{"compound": "MgCo2P2", "space_group": "I4/mmm", "method": "PBEsol+DMFT", "γ [mJ/(mol K²)]": 6.230}
{"compound": "SrCo2GeP", "space_group": "I4mm", "system": "(100) surface, 5.7 Å film", "method": "PBEsol+DMFT", "γ [mJ/(mol K²)]": 11.675}
{"compound": "C15 Co₂Nb", "space_group": "Fd-3m", "method": "PBEsol+DMFT", "γ [mJ/(mol K²)]": 14.616, "experiment": "Sommerfeld coefficient = 18.9 mJ/(mol K²) (MgCu2 type)"}
{"compound": "La2Ni4P3", "space_group": "I-4m2", "method": "PBEsol+DMFT", "γ [mJ/(mol K²)]": 6.552}
{"compound": "NbSn", "space_group": "I4/mmm", "method": "PBEsol+DMFT", "γ [mJ/(mol K²)]": 4.346}
{"compound": "NbCaO₃", "space_group": "R-3m", "method": "PBEsol+DMFT", "γ [mJ/(mol K²)]": 4.055}
{"compound": "TaMo₃C₂N₂", "space_group": "R-3m", "method": "PBEsol+DMFT", "γ [mJ/(mol K²)]": 11.656}
{"compound": "Pt₃Nb₂", "space_group": "Fmmm", "method": "PBEsol+DMFT", "γ [mJ/(mol K²)]": 7.435}
{"compound": "PrRhNiGeSb", "space_group": "P4/nmm", "method": "PBEsol+DMFT", "γ [mJ/(mol K²)]": 6.795}
{"compound": "RuFe₂Cr", "space_group": "I-4m2", "method": "PBEsol+DMFT", "γ [mJ/(mol K²)]": 26.804}
{"compound": "Al₅Ag₄Ni", "space_group": "P3m1", "method": "PBEsol+DMFT", "γ [mJ/(mol K²)]": 7.72}
{"compound": "Ga₂Ni₄Nd₂Ca", "space_group": "C2/m", "method": "PBEsol+DMFT", "γ [mJ/(mol K²)]": 15.831}